DFT results

Boltzmann equation in PBEsol predicts that Mg2AlCr3S8 (R-3m, #166) (temperature: 300) has a mean width of the phonons, as a share of their frequency, at 300 K by the Boltzmann equation in PBEsol of 0.69 % and a share of the lattice thermal conductivity that is tunnelling between modes at 300 K by the Boltzmann equation in PBEsol of 1.76 %.